With r2SCAN+rVV10, we obtain for SbF3 (Cm) (no spin) a ρ$_{calc}$ of 5.04 g/cm³ and a cohesive energy per atom of 3.87 eV/atom. When SbF3 (Ama2) is measured, the cohesive energy is 3.66 eV per atom (heats of formation). When SbF3 (orthorhombic, Ama2) is measured, the density is 4.379 g/cm³ (294 K).
Calculations on tetragonal ScCs$_{2}$Cl$_{5}$ (P4/mmm) with DFT-r2SCAN yield a ΔH$_{f}$ of -2.44 eV/atom.
With DFT-r2SCAN, we obtain for trigonal Y$_{2}$La$_{7}$ (P$\bar{3}$1m) a net magnetization of 0.28 μ_B/atom.
Calculations on monoclinic Be$_{23}$Si$_{5}$N$_{22}$ (Pm) with DFT-HSE06 yield a computed band gap of 4.01 eV.
With r2SCAN + spin-orbit coupling, we obtain for half-Heusler AlLiSi (remark: The undoped crystal's own electrons and holes change the coefficient by 10 μV/K or more up to 10¹⁹ per cm³ at 600 K and up to 10²⁰ at 900 K, and the second set's often at heavier doping and lower temperature too. Those values hang on the gap, and on giving electrons and holes the same relaxation time. r2SCAN usually makes a gap too narrow. HSE06 gives these bands a gap of 0.47 eV) an undoped Seebeck coefficient α at 300 K (scattering rate ∝ DOS) of -160 μV/K, an undoped Seebeck coefficient α at 600 K (scattering rate ∝ DOS) of -95 μV/K and an undoped Seebeck coefficient α at 900 K (scattering rate ∝ DOS) of -61 μV/K.
Calculations on WCrSi2 (P4mm) with DFT-r2SCAN yield a color coordinate L* of 79, a colour parameter a* of -2, a CIELAB b* of 6 and a CIELAB chroma of 6.
Calculations on Tl3Ac2UTe6 (C2/m) with r2SCAN+rVV10 yield an electron m* at 2° relative to the a axis of 0.45 m₀, an electron effective mass along b of 0.73 m₀ and an electron effective mass at 2° from the normal to the ab plane of 1.4 m₀.
With r2SCAN+U+rVV10, we obtain for alpha-molybdenum(III) chloride a 4d-projected electron count per Mo site in the occupied bands of 4.5, a DOS-weighted average of E − E$_{VBM}$ over occupied Mo 4d states of -2.61 eV, a 3p-projected electron count per Cl site in the occupied bands of 5.4 and a DOS-weighted average of E − E$_{VBM}$ over occupied Cl 3p states of -2.53 eV.
Calculations on trigonal PdCo$_{4}$ (P$\bar{3}$m1) with PET-OMat-S (machine-learned potential) yield a lowest ω$_{opt}$(Γ) (< 0 if imaginary) of 42.96 cm⁻¹.
Calculations on AgScSeS (R3m) with PET-OMAD-S (machine-learned potential) yield a single-crystal elastic constant C44 of 3.08 GPa and a Poisson's ratio ν$_{H}$ in the Hill approximation of 0.431.
Calculations on chalcopyrite-type NaPN$_{2}$ with DFT-r2SCAN (remark: signs depend on the cell's orientation) yield a r$_{41}$ of -1.14 pm/V and a r$_{63}$ of -0.44 pm/V.
With DFT-r2SCAN, we obtain for YNi2Ga3 (Cmcm) a volume-normalized absorption cross section of a small nanosphere in water (400–700 nm) of 15 μm²/μm³ and a volume-normalized absorption cross section of a small nanosphere in water (700–1350 nm) of 5.6 μm²/μm³.
Calculations on monoclinic Fr$_{4}$CmO$_{4}$ (C2/m) with r2SCAN+rVV10 yield an energy separation to the next valence band of the same spin of 0.27 eV.
Calculations on tetragonal Sc$_{5}$N$_{4}$ (I4/m) with DFT-r2SCAN yield a ρ$_{calc}$ of 4.05 g/cm³, an energy above the convex hull of competing phases of 14 meV per atom, a cohesive energy per atom of 6.30 eV/atom and a DOS at E$_{F}$ of 0.22 per eV per atom.
Calculations on AuSm3O6 (P-1) with r2SCANh yield a ρ$_{calc}$ of 8.60 g/cm³ and an energy above the convex hull of competing phases of -13 meV per atom.
Calculations on monoclinic SnTiInCl$_{6}$ (C2) with r2SCAN+U+rVV10 yield an effective valence band density of states (300 K) of 5.5e+19 cm⁻³, an energy separation to the next valence band of the same spin of 0.89 eV and an energy separation between the spin-up and spin-down valence-band maxima of 0.55 eV.